First-principles data

Fe3Sn in #221 by r²SCAN → E_hull 92 meV/atom, atomization energy per atom 4.22 eV atom⁻¹, N(E_F) 0.39 per eV per atom, band-structure Sommerfeld coefficient γ_band 3.72 mJ/(mol K²), D_calc 8.49 g/cm^3, ΔE_f with SOC 0.092 eV atom⁻¹
SrRhBi2 in #129 by r2SCAN+rVV10 → E_hull 33 meV/atom, atomization energy per atom 3.80 eV atom⁻¹, N(E_F) 0.46 per eV per atom, band-structure Sommerfeld coefficient γ_band 4.32 mJ/(mol K²), D_calc 9.15 g/cm^3, ΔE_f with SOC -0.558 eV atom⁻¹
LaPd12Bi3 in #123 by r²SCAN → E_hull 33 meV/atom, atomization energy per atom 4.11 eV atom⁻¹, N(E_F) 0.45 per eV per atom, band-structure Sommerfeld coefficient γ_band 16.8 mJ/(mol K²), D_calc 12.07 g/cm^3, ΔE_f with SOC -0.321 eV atom⁻¹
Rh2SnSi in #14 by r²SCAN → E_hull 0.0 meV/atom, atomization energy per atom 5.40 eV atom⁻¹, N(E_F) 0.40 per eV per atom, band-structure Sommerfeld coefficient γ_band 3.72 mJ/(mol K²), D_calc 9.12 g/cm^3, ΔE_f with SOC -0.696 eV atom⁻¹
Mo3Co2N in P4132 by r²SCAN → E_hull 35 meV/atom, atomization energy per atom 5.34 eV atom⁻¹, N(E_F) 0.73 per eV per atom, band-structure Sommerfeld coefficient γ_band 10.32 mJ/(mol K²), D_calc 9.54 g/cm^3
CaAu2Ga5 in #71 by r²SCAN → E_hull 80 meV/atom, atomization energy per atom 3.25 eV atom⁻¹, N(E_F) 0.33 per eV per atom, band-structure Sommerfeld coefficient γ_band 6.16 mJ/(mol K²), D_calc 8.50 g/cm^3, ΔE_f with SOC -0.369 eV atom⁻¹
Pd6CuAl5 in #71 by r²SCAN → E_hull 23 meV/atom, atomization energy per atom 4.68 eV atom⁻¹, N(E_F) 0.34 per eV per atom, band-structure Sommerfeld coefficient γ_band 9.7 mJ/(mol K²), D_calc 8.27 g/cm^3
Mg8In3Bi2 in #65 by r²SCAN → E_hull 79 meV/atom, atomization energy per atom 2.08 eV atom⁻¹, N(E_F) 0.32 per eV per atom, band-structure Sommerfeld coefficient γ_band 9.8 mJ/(mol K²), D_calc 4.63 g/cm^3, ΔE_f with SOC -0.115 eV atom⁻¹
Mg3RuPd2In3 in P-62m by r²SCAN → E_hull 64 meV/atom, atomization energy per atom 3.36 eV atom⁻¹, N(E_F) 0.35 per eV per atom, band-structure Sommerfeld coefficient γ_band 7.47 mJ/(mol K²), D_calc 7.29 g/cm^3
TiSe in #187 by r²SCAN → E_hull 0.0 meV/atom, atomization energy per atom 4.89 eV atom⁻¹, N(E_F) 0.17 per eV per atom, band-structure Sommerfeld coefficient γ_band 0.80 mJ/(mol K²), D_calc 6.16 g/cm^3
Ti3Ni7 in #12 by r²SCAN → E_hull 47 meV/atom, atomization energy per atom 5.07 eV atom⁻¹, N(E_F) 0.55 per eV per atom, band-structure Sommerfeld coefficient γ_band 13.0 mJ/(mol K²), D_calc 7.81 g/cm^3
Ni2Pd5 in #139 by r²SCAN → E_hull 27 meV/atom, atomization energy per atom 4.25 eV atom⁻¹, N(E_F) 1.09 per eV per atom, band-structure Sommerfeld coefficient γ_band 17.92 mJ/(mol K²), D_calc 11.21 g/cm^3